First-principles data

Calculations on Pt3AgB [P-6m2, #187] with r2SCAN yield a colour CIELAB (L*) of 81, a colour CIELAB (a*) of 0.00, a colour CIELAB (b*) of 10 and a colour CIELAB (C*) of 10. With r2SCAN, we obtain for BaCd2F7 [I4/mmm, #139] a colour CIELAB (L*) of 14, a colour CIELAB (a*) of -3, a colour CIELAB (b*) of -4 and a colour CIELAB (C*) of 5. Calculations on CaCu3P2 [C2/m, #12] with r2SCAN yield a colour CIELAB (L*) of 71, a colour CIELAB (a*) of -1, a colour CIELAB (b*) of 0.00 and a colour CIELAB (C*) of 1.